r²SCAN gives Ba2Mg12Al5 (R-3m) an energy above hull of 35 meV/atom, a cohesive energy of 2.32 eV/atom, a states at Fermi level of 0.31 per eV per atom, an unenhanced Sommerfeld coefficient of 14.1 mJ/(mol K²) and a density of 2.56 g/cm³.